c-In2O3, O_i–O_i by r²SCAN => metastable transition level above valence band (-1/-2) 1.36 eV
β-Si3N4 (space group P63/m), C on Si's site next to Ge on Si's site by r²SCAN => metastable transition level above valence band (-2/-3) 4.73 eV